First-principles data

vdW-DF2 run on Sr2ScNbO6 (space group Fm-3m) finished: cell volume V (40 atoms) = 563.0 Å³
DFT (PBEsol) run on W3Ge (space group Pm-3n) finished: unit-cell volume = 121.1 Å³, number of formula units Z = 2
r2SCAN meta-GGA run on Ti3SnN2 (space group P63/mmc) finished: unit-cell volume = 151.4 Å³, number of formula units Z = 2
PET-MAD-S 1.6 (machine-learned potential) run on BaAu (space group Pm-3m) finished: cell volume (2 atoms) = 62.99 Å³
PET-OMat-S (machine-learned potential) run on SrEuTi2O6 (space group Fm-3m) finished: unit cell volume = 489.0 Å³, number of formula units Z = 4
r2SCAN meta-GGA run on D022-TiGa3 finished: volume of the unit cell = 123.5 Å³, number of atoms in the cell = 8
DFT (PBE) run on ordered Al0.5In0.5P (space group P-4m2) finished: conventional cell volume (4 atoms) = 93.71 Å³
MACE-MPA-0 (machine-learned potential) run on In2MnZnF6 (space group Fm-3m) finished: cell volume = 622.8 Å³, number of formula units Z = 4